Calculated properties

With r2SCAN+rVV10, we obtain for PaOICl (R3m) a volume per atom of 24.2 Å3/atom.

With r2SCAN meta-GGA, we obtain for Rb2Mo3O9(SeO3) (P6_3) an electron density-of-states effective mass of 16 m₀, a N_c at 300 K of 1.6e+21 per cm³, an energy separation to the next conduction band of 0.00 eV, a hole effective mass of 26 m₀, a m_h* (DOS) of 14 m₀ and an effective density of states at the valence band edge at 300 K of 1.3e+21 per cm³.